First-principles data

r²SCAN predicts that orthorhombic Ge3Si2C3 in No. 42 has a lowest optical phonon at the zone centre (negative if imaginary) of 175.2 cm⁻¹.
SevenNet-0 (machine-learned potential) predicts that tetragonal CsAgI2 in No. 129 has a lowest optical phonon at the zone centre (negative if imaginary) of 14.36 cm⁻¹.
PBEsol predicts that ThCr2Si2-type SrCo2Si2 in No. 139 has a lowest optical phonon at the zone centre (negative if imaginary) of 162.6 cm⁻¹.
PBEsol predicts that hexagonal CsScS2 in No. 194 (P = 6 GPa) has a lowest optical phonon at the zone centre (negative if imaginary) of 60.14 cm⁻¹, a mean electronic relative permittivity of 6.625, a long-wavelength refractive index (mean over directions) of 2.574 and a birefringence (extraordinary less ordinary index) of -0.201.
PBEsol gives cubic HgTe in No. 216 ((001) in-plane biaxial strain of -3%) a lowest optical phonon at the zone centre (negative if imaginary) of 112.5 cm⁻¹.
PBEsol gives triclinic In2AlGaSe6 in No. 1 (P = 8 GPa) a lowest optical phonon at the zone centre (negative if imaginary) of 43.34 cm⁻¹.
r²SCAN gives Ni2CuSn in I4/mmm (-1% biaxial strain in the (001) plane) a lowest optical phonon at the zone centre (negative if imaginary) of 144.9 cm⁻¹.
PBEsol gives orthorhombic CoGe2 in No. 64 ((001) in-plane biaxial strain of -0.75%) a lowest optical phonon at the zone centre (negative if imaginary) of 115.3 cm⁻¹.
r²SCAN gives tetragonal NaBa4CuC2O10 in No. 121 (P = 6 GPa) a lowest optical phonon at the zone centre (negative if imaginary) of 36.65 cm⁻¹, a mean electronic relative permittivity of 3.594, a long-wavelength refractive index (mean over directions) of 1.896 and a birefringence (extraordinary less ordinary index) of -0.060.
Stillinger-Weber (force field) predicts that orthorhombic Hg2Zn3S2Te3 in No. 44 (+1% strain applied along the [100] axis) has a lowest optical phonon at the zone centre (negative if imaginary) of 38.53 cm⁻¹.
r²SCAN gives monoclinic Ag2HgCl2Br2 in No. 5 a lowest optical phonon at the zone centre (negative if imaginary) of 14.51 cm⁻¹.
r²SCAN predicts that WMoIrCu in Pmmm has a lowest optical phonon at the zone centre (negative if imaginary) of 118.7 cm⁻¹.